DFT results

PBEsol predicts that a (010)-oriented surface of Ba₄AsSe₂ (No. 63) (15.1 Å film) (remark: doubtful) has an average DOS within approximately ±0.2 eV of the Fermi level of 0.604 states/eV per atom.